DFT results

Crystal; Symmetry; System; measured; Functional; Remark; net magnetic moment μ [μ_B/atom]
(001) Pt5Ni4 surface; C2/m; film 22.7 angstroms in thickness; -; r²SCAN; -; 0.6
CsSrCaLaMg8Al8N16; I-4; -; -; r²SCAN; -; 0.0
MnFe5Al3; Fmm2; -; -; PBEsol+SOC; doubtful; 0.2
orthoferrite YbFeO3; Pnma; -; saturation moment per atom = 0.009 μB (orthoferrite, in a saturating field, weak ferromagnetic moment of canted antiferromagnet); GGA-PBE; -; 0.8